Calculated properties

Q: What does r2SCAN+rVV10 give for K2CdUS4 in P2/m, #10?
A: The volume magnetization μ_0M is 0.12 T.

Task: estimate the r2SCAN result for TaNb2Ga2 in P4/mbm, #127.
Answer: product of resistivity and electron mean free path along the least favourable axis 28.7 ×10⁻¹⁶ Ω m²

Q: What does r2SCAN+rVV10 give for YRuVO6 in P-1, #2?
A: The D_calc is 5.51 g/cm³, the energy relative to competing phases is 49 meV atom⁻¹, the energy of cohesion is 6.26 eV atom⁻¹ and the DOS at E_F is 0.15 per eV per atom.

Q: What does r2SCAN shifted to the HSE06 gap give for Rb3PbNp2O9 in P-3m1, #164?
A: The long-wavelength refractive index is 2.58, the high-frequency dielectric constant ε_∞ is 6.64, the n(589 nm) is 3.70, the long-wavelength refractive-index anisotropy is 0.041, the optical birefringence at 589 nm is 0.052 and the absorption threshold for vertical transitions at α = 1 μm⁻¹ is 1.13 eV.

Q: What does r2SCAN with HSE06 band edges give for the N_O defect in Ca3MgO4 in Cmmm, #65 (site 4h at 0.26 0 0.5) (remark: further charges may be stable)?
A: The 0–0 transition energy for electron capture starting from charge state 0 is 3.16 eV.

Task: estimate the r2SCAN+rVV10 result for tetraindium triselenide (In4Se3) in Pnnm, #58.
Answer: rms vibrational amplitude of In in the a direction at 298 K 0.140 angstrom, RMS atomic displacement (In, b axis, 298 K) 0.146 angstrom, r.m.s. amplitude of thermal vibration of In along the c-axis at T = 298 K 0.144 angstrom, rms vibrational amplitude of Se in the a direction at 298 K 0.130 angstrom, RMS atomic displacement (Se, b axis, 298 K) 0.131 angstrom and r.m.s. amplitude of thermal vibration of Se along the c-axis at T = 298 K 0.108 angstrom

Task: estimate the PBEsol result for the (221) facet of cubic antiperovskite Ca3AuN.
Answer: surface energy γ 0.87 J/m²

Q: What does r2SCAN+rVV10 give for the (116) facet of chalcopyrite cadmium germanium arsenide?
A: The surface energy γ is 0.75 J/m².